Within r²SCAN+rVV10, RbKGeSe2S (C2/m) is found to have an absolute value of eQV_zz/h at the potassium nucleus of 1.24 MHz, a max. NQR freq. (K) of 0.701 MHz, an EFG V$_{zz}$ (Ge) of -8.96 ×10²¹ V/m², a Ge quadrupolar asymmetry parameter η$_{Q}$ of 0.72, an absolute value of eQV_zz/h at the germanium nucleus of 42.4 MHz and a max. NQR freq. (Ge) of 6.77 MHz. Ba$_{3}$In$_{2}$O$_{9}$Te (#164) was studied in r²SCAN, where its calculated minimum direct band gap with spin-orbit coupling equals 0.93 eV. Within SG4, Re$_{3}$Si$_{4}$ (#139) is found to have a V/N of 13.0 Å^3/atom. Within r²SCAN, AgB$_{2}$Rh$_{5}$Sc$_{2}$ (#127) is found to have a scandium 3d occupation number per atom of 1.7, an occupied Sc 3d band center relative to the Fermi level of -2.71 eV, a rhodium 4d occupation number per atom of 8.3, an occupied Rh 4d band center relative to the Fermi level of -2.88 eV, a silver 4d occupation number per atom of 9.7 and an occupied Ag 4d band center relative to the Fermi level of -4.70 eV.